Compound & Symmetry & Theory & Result \\
\hline
Nb$_2$WMo$_8$ & C2/m, no. 12 & r2SCAN & energy width ΔE of the hyperbolic window 0.00 eV; mean ε2 over 800–2500 nm (interband only, no Drude term) 31 \\
Sc$_8$CTe$_4$S$_3$ & R$\bar{3}$m, no. 166 & r2SCAN & DOS at E$_F$ 0.37 per eV per atom \\